| Compound | System | Method | Phonon-limited resistivity at 77 K from the Ziman formula (r2SCAN, including any spin-orbit correction) [μΩ-cm] |
|---|---|---|---|
| CSnTi₂ MAX phase | spin-orbit: if heavy | the Boltzmann equation for a metal (r2SCAN, scaled by Ziman's formula, with PBEsol's spin-orbit correction) | 1.44 |